Simulation summary

| formula | symmetry | theory | result |
|---|---|---|---|
| PdPt₃Au₂Zn₂ | I4mm, No. 107 | r²SCAN | cell volume (Z = 2) 243.2 Å³ |
| MgZnHgO₃ | P2/m, No. 10 | PET-OMAD-S+D3(BJ) (machine-learned potential) | cell volume 138.1 Å³; number of atoms in the cell 12 |
| ZrGeSi2N4O2 | P1 | MACE-MPA-0 (machine-learned potential) | cell volume 139.0 Å³; number of atoms in the cell 10; volume per atom 13.90 Å³ |
| MgScIr₄ | F4̄3m, No. 216 | DFT-LDA | cell volume (Z = 4) 381.6 Å³ |
| SrTiNb2N5 | P21/m | r²SCAN | cell volume 951.8 Å³; number of atoms in the cell 72 |
| CuSbTeO₆ | P3̄1c, No. 163 | r²SCAN | cell volume (18 atoms) 219.1 Å³ |
| M-HoTaO₄ | - | r²SCAN | cell volume 289.7 Å³; number of formula units Z 4 |
| shandite Rh₃Sn₂S₂ | - | r²SCAN | cell volume (hexagonal axes, Z = 3) 373.4 Å³ |
| LiTaO₂ | P6₃/mmc, No. 194 | GGA-PBEsol | cell volume (Z = 2) 75.43 Å³; volume per atom 9.429 Å³ |
| GaAlAsSb | P3m1, No. 156 | GGA-PBEsol | cell volume 102.8 Å³; number of formula units Z 1 |
| UAuSi | Pnma | GGA-PBE | cell volume (Z = 4) 238.7 Å³; volume per atom 19.89 Å³ |
| C15 CaNi2 | Fd-3m | GGA-PBEsol | cell volume 352.9 Å³; number of atoms in the cell 24; volume per atom 14.71 Å³ |
| KBeP | P-6m2 | GGA-PBEsol | cell volume (Z = 1) 60.73 Å³; volume per atom 20.24 Å³ |
| Ta₃Sn | Cmcm, No. 63 | r²SCAN | cell volume (16 atoms) 299.5 Å³; volume per atom 18.72 Å³ |
| C₃₀H₁₈ | C2/c, No. 15 | SevenNet-l3i5+D3(BJ) (machine-learned potential) | cell volume 1977 Å³; number of formula units Z 4 |
| GeTe | P6₃/mmc, No. 194 | r²SCAN | cell volume (Z = 2) 108.9 Å³; volume per atom 27.24 Å³ |
| LuAg2In | I4/mmm | OFR2 | cell volume 157.8 Å³; number of formula units Z 2; volume per atom 19.72 Å³ |
| B2 TiCu | Pm3̄m, No. 221 | GGA-PBEsol | cell volume (Z = 1) 28.12 Å³ |
| AcIr₃Ga₂ | P6/mmm, No. 191 | r²SCAN | cell volume 108.9 Å³; number of atoms in the cell 6; volume per atom 18.15 Å³ |
| B20 FeGe | - | r2SCANh | cell volume 108.7 Å³; number of formula units Z 4 |
| Ti₃RhC₂ | P6₃/mmc, No. 194 | DFT-LDA | cell volume (Z = 2) 135.7 Å³ |
| TiSnO₃ | R3m, No. 160 | r2SCAN+rVV10 | cell volume (hexagonal axes, 15 atoms) 186.9 Å³; volume per atom 12.46 Å³ |
| Sb4As2Te3Se | Cm | rev-vdW-DF2 | cell volume 580.0 Å³; number of formula units Z 2 |
| C₇H₇CoNO₆ | C2/c, No. 15 | r2SCAN+rVV10 | cell volume 811.4 Å³; number of atoms in the cell 88 |